Computed values

Within PBEsol, orthorhombic TiNbGe4 (space group F222, no. 22) is found to have a V/N of 16 A^3/atom.

monoclinic La3RhPd (space group P2_1/c, no. 14) was studied in r²SCAN, where its density of states at the Fermi level equals 0.84 per eV per atom.

orthorhombic TiCu2Au (space group Pmmn, no. 59) was studied in r²SCAN, where its shear elastic modulus equals 57 GPa and its Young's modulus equals 154 GPa.

orthorhombic Ta5Ga13 (space group Cmmm, no. 65) was studied in r²SCAN, where its bare plasma frequency ω_pl equals 3.01 eV, its root mean square (RMS) electron velocity on the Fermi surface equals 4.60 ×10⁵ m/s, its bulk resistivity × electron mean free path equals 28.3 ×10⁻¹⁶ Ω m², its smallest principal plasma frequency equals 2.20 eV, its highest plasma frequency ω_p in any direction equals 3.65 eV and its resistivity scaling figure of merit ρλ for the best axis equals 21.2 ×10⁻¹⁶ Ω m².

orthorhombic silver metasilicate (space group P2_12_12_1, no. 19) was studied in r²SCAN, where its calculated bandgap equals 1.0 eV.

rhombohedral HfMo3C2N2 (space group R-3m, no. 166) was studied in HSE06, where its V/N equals 10 A^3/atom.

Within r2SCAN+rVV10, Rb3IBrF (space group C2/m) is found to have a convex hull distance ΔE_hull of 63 meV/atom, an atomisation energy per atom of 3.19 eV per atom, a mass per unit volume of 3.53 g cm⁻³ and a formation energy with SOC of -2.137 eV per atom.

NbFe2B2 (space group I4/mmm) was studied in r²SCAN, where its V_zz(B) equals -0.37 ×10²¹ V/m², its EFG asymmetry (B) equals 0.00, its size of the B NMR quadrupolar coupling C_Q equals 0.363 MHz and its highest ν_NQR(B) equals 0.181 MHz.

Within r²SCAN, trigonal samarium(III) oxide (space group P-3m1, no. 164) is found to have a high-frequency edge of the phonon DOS of 605 1/cm, a frequency of the highest longitudinal optical (LO) mode at the Γ point of 605 1/cm, a DOS-weighted average phonon frequency ω_av of 289 1/cm, a Debye temperature θ_D from the average phonon frequency of 554 K, a largest phonon DOS gap of 0 1/cm and a phonon zero-point energy E_ZP of 53.7 meV/atom. In the lab, Sm2O3 (phase not stated) shows a Debye temperature of 426 K.

Within r2SCAN with HSE06 band edges, Mg on Li's site in Na2Li(NH2)3 (space group P42/m) (in equilibrium with the phases into which the crystal would decompose) is found to have a defect formation energy ΔH_D,q (q = +1, E_F = E_V) of -2.70 eV and a defect formation energy ΔH_D,q (q = 0, E_F = E_V) of 1.26 eV.

Within r2SCAN+rVV10 with HSE06 band edges, orthorhombic IrGe (101) on top of rhombohedral InSe (0001) (remark: this method failed a lab check: a barrier's change between two metals on one substrate) is found to have a barrier height Φ_Bn of 0.04 eV and a barrier height Φ_Bp of 1.08 eV.

Within HSE06, Cs2K3PuO6 (space group C2/m) is found to have a calculated E_g (direct) of 3.49 eV.

cubic boron monoarsenide (space group F-43m, no. 216) was studied in r²SCAN (remark: signs depend on the cell's orientation), where its piezoelectric coefficient d14 equals -1.2 pC/N.

Within PET-OMat-S (machine-learned potential), TaCo4Al5 (space group P4/mmm) is found to have a shear modulus (VRH average) of 97.48 GPa, a Hill-averaged Young's modulus of 245.4 GPa, an elastic modulus C11 of 276.0 GPa, an elastic modulus C12 of 107.4 GPa, an elastic modulus C13 of 131.3 GPa and an elastic modulus C33 of 234.8 GPa.

Within Boltzmann equation in r2SCAN+U, monoclinic TlCrP2O7 (space group P2_1/c, no. 14) is found to have a coherence fraction κ_C/κ_L at 300 K (r2SCAN+U, BTE) of 31.14 % and an average frequency-normalised phonon broadening at 300 K from r2SCAN+U Boltzmann transport calculations of 2.75 %.

Within PBEsol, Pb4Cu4TeSSe4 (space group P-1) (-1.2% biaxial strain in the (100) plane) is found to have an E_strain of 1.017 meV/atom and an average of the two in-plane principal stresses (tension taken as positive) of -0.573 GPa.